Simulation summary

| formula | symmetry | system | method | remark | result | lab value |
|---|---|---|---|---|---|---|
| MoN2F4 | P-1 | +1.6% uniaxial strain along [100] | HSE06 | - | largest atomic spin magnetic moment 1.216 μB | - |
| ZnOs2O6 | P42/mnm | - | r2SCAN shifted to the HSE06 gap | - | real part of the refractive index at 589 nm with the electric field perpendicular to c 3.97; refractive index n in the crystallographic c direction at λ = 589 nm 5.34 | - |
| monoclinic NaPbB₅O₉ | P2₁/c, monoclinic | nitrogen substituting for oxygen, Wyckoff 4e, x = 0.43, y = 0.63, z = 0.73 | r2SCAN with HSE06 band edges | - | ZPL energy for electron capture by the 0 charge state 4.31 eV; structural relaxation energy after a defect of charge 0 captures an electron 1.19 eV; average phonon energy for electron capture in charge state 0 99 meV; classical NMP barrier (e⁻ capture, initial charge state 0) 2.05 eV; emission maximum assuming radiative electron capture by a center of charge 0 3.12 eV; spectral width of the emission at T = 300 K (e⁻ capture, initial q = 0) 0.83 eV | - |
| rhombohedral CdCl₂(0001)/hexagonal ZnO(0001)B interface, lattice match 2 | - | - | r2SCAN+rVV10 | - | work of separation (WoS) 0.404 J m⁻²; shortest film–substrate distance 2.36 angstrom | - |
| chalcopyrite In₀.₅Ga₀.₅P | I4̄2d, tetragonal | - | r2SCAN+SOC | - | Seebeck tensor component Saa at 900 K without doping -487 μV K⁻¹; intrinsic c-axis thermopower at 900 K -441 μV K⁻¹ | - |
| rhombohedral V₄Cr₂Ga | R3̄m, rhombohedral | - | r2SCAN | - | absorptive part of the interband relative permittivity at 0.5 eV 57; absorptive part of the interband relative permittivity at 0.75 eV 55; absorptive part of the interband relative permittivity at 1 eV 46; absorptive part of the interband relative permittivity at 1.25 eV 34; absorptive part of the interband relative permittivity at 1.5 eV 26; absorptive part of the interband relative permittivity at 2 eV 26 | - |
| rhombohedral CoI₃ | R3̄, rhombohedral | at 6 GPa | LDA | - | wavenumber of the lowest-lying optical phonon at the Brillouin zone centre (negative if imaginary) 77.08 1/cm | - |
| hexagonal TaIrAl | P6̄2m, hexagonal | - | r2SCAN | metallic, and in good metals electrons carry most of the heat | electronic thermal conductivity from the Wiedemann–Franz law at 300 K 10 W/(m K); Pugh ratio (K/G) 2.26; longitudinal sound velocity vL 5.12 km/s; S-wave velocity VS 2.70 km/s; vm 3.02 km/s; Debye temp. 360 K; minimum phonon thermal conductivity 0.94 W/(m K) | - |
| BaMg6Si2 | P4/mmm | - | r2SCAN | - | free-carrier plasma energy without interband screening 4.53 eV; lowest bare plasma energy over all polarisations 4.20 eV; position of the lowest plasmon resonance 11.60 eV; plasmonic figure of merit −ε′/ε″ at 633 nm 0.30; percentage of solar radiation absorbed by an opaque slab 36 %; visible transmittance T_vis at a film thickness of 10 nm 17 % | - |
| HgMoO4 | C2/c | - | r2SCAN | - | density 7.24 g/cm3; formation energy ΔEcp relative to the most competing phases -63 meV atom⁻¹; cohesive energy 4.49 eV/atom | - |
| triclinic KTlGeSeS₂ | P1̄, triclinic | - | r2SCAN+rVV10 | - | NN Ge–S separation 2.17 angstrom; NN Ge–Se separation 2.32 angstrom; NN Tl–Se separation 3.06 angstrom; NN K–S separation 3.21 angstrom | - |
| double perovskite Ba₂UZnO₆ | - | under biaxial strain of +4.5% in the (001) plane, other dimensions fixed | r2SCAN | - | static dielectric constant ε0 81.3 | - |
| YScZn2 | P4/mmm | - | r2SCAN | - | NN Sc–Zn separation 2.87 angstrom; NN Y–Zn separation 3.11 angstrom | - |
| rhombohedral La₂GeCl₂ | R3̄m, rhombohedral | ε_biax = +2.4% in the (0001) plane | PET-MAD-S 1.6+D3(BJ) (machine-learned potential) | - | elastic strain energy 7.985 meV atom⁻¹; direction-averaged in-plane stress σip (positive for tension) 1.788 GPa | - |
| Tl2ZrBr6 | R-3 | sheet, 1 layer | HISS+SOC | - | computed VBM–CBM gap 4.00 eV | - |
| Ba4SrO5 | I4/m | - | r2SCAN | - | square root of the per-axis mean-square displacement (MSD) of Ba at 298 K 0.096 angstrom; square root of the per-axis mean-square displacement (MSD) of Sr at 298 K 0.096 angstrom; square root of the per-axis mean-square displacement (MSD) of O at 298 K 0.114 angstrom | - |
| C40 TaSi₂ | P6₄22, hexagonal | - | PET-OMat (a learned potential that was trained on PBE), at its own relaxed structure and not DFT's | - | formation energy per atom -0.47 eV/atom | formation enthalpy = -28 kcal/mol (298 K) |
| orthorhombic Dy₃GaO₆ | Cmc2₁, orthorhombic | - | GW (G0W0@r2SCAN) | 4f levels left out | computed lowest direct bandgap 6.11 eV; VBM quasiparticle weight Z 0.78; Z(CBM) 0.84 | - |
| rhombohedral Ba₅Sr₂ | R3̄m, rhombohedral | - | r2SCAN | - | cohesive energy 1.98 eV/atom; density 3.26 g/cm3 | - |
| Ba3In on amorphous HfO2 | - | - | r2SCAN with HSE06 band edges | a learned potential made the glass; doubtful | p-type barrier height 4.714 eV | - |
| orthorhombic BiAlSe₃ | Ama2, orthorhombic | - | r2SCAN+rVV10 | elastically unstable | density 5.38 g/cm3 | - |
| Ce3NbO4S3 | Pbam | - | r2SCAN | - | electric field gradient Vzz at Nb 12.4 ×10²¹ V/m²; asymmetry parameter of the electric field gradient at Nb 0.20; abs(CQ) for Nb 96.2 MHz; highest ν_NQR(Nb) 16.0 MHz | - |
| rhombohedral NiTa₈C₄S₈ | R3̄m, rhombohedral | - | r2SCAN | - | shear elastic modulus 67 GPa | - |
| cubic ZrPt₇ | Fm3̄m, cubic | - | r2SCAN | - | intrinsic resistivity at 300 K 17.0 μΩ·cm | - |
| orthorhombic HoCo₅P₃ | Pnma, orthorhombic | - | r2SCAN | - | N_5d(EF) of Ho in states/(eV·Ho atom) 0.19; N_3d(EF) of Co in states/(eV·Co atom) 0.29; N_3p(EF) of P in states/(eV·P atom) 0.081 | - |
| Tl3BSe3 | P21/m | Br on Se's site, site 4f at 0.25 0.58 0.17, in the growth that favours it most | r2SCAN+rVV10 with HSE06 band edges | - | energy of formation for net charge +1 with the electron chemical potential at the VBM 0.49 eV; energy of formation for net charge 0 with the electron chemical potential at the VBM 1.72 eV | - |
| CsYTe2 | R3m | - | PBEsol | - | static dielectric constant ε0 13.2 | - |
| CaMg2CrN4 | Pmn21 | electrons | r2SCAN+SOC | - | Seebeck coefficient S at T = 300 K and doping concentration 1e+18 cm⁻³ -725 μV K⁻¹; Seebeck coefficient S at T = 300 K and doping concentration 1e+19 cm⁻³ -526 μV K⁻¹; Seebeck coefficient S at T = 300 K and doping concentration 1e+20 cm⁻³ -328 μV K⁻¹; Seebeck coefficient S at T = 300 K and doping concentration 1e+21 cm⁻³ -137 μV K⁻¹ | - |
| Nb4TiC3 | P63/mmc | at 16 GPa | r2SCAN | - | density of states N(E) averaged over approximately EF ± 0.4 eV 0.609 states/eV per atom | - |
| tetragonal V₃WFe₂ | P4/mmm, tetragonal | - | r2SCAN | - | absolute local spin moment on W including SOC 0.28 μB; absolute local spin moment on Fe including SOC 2.47 μB; total ms (with SOC) 1.26 μB per formula unit | - |
| hexagonal TiCrC₂ | P6₃/mmc, hexagonal | - | r2SCAN | - | stiffness coefficient c11 472 GPa; stiffness coefficient c12 104 GPa; stiffness coefficient c13 156 GPa; stiffness coefficient c33 573 GPa; stiffness coefficient c44 205 GPa | - |
| trigonal BaZrWO₆ | P3̄1c, trigonal | positive charge carriers (holes) | HSE06+SOC | - | peak relaxation-time-normalized power factor at 300 K 7.6 ×10¹⁰ W/(m K² s); peak relaxation-time-normalized power factor at 600 K 15 ×10¹⁰ W/(m K² s); peak relaxation-time-normalized power factor at 900 K 20 ×10¹⁰ W/(m K² s) | - |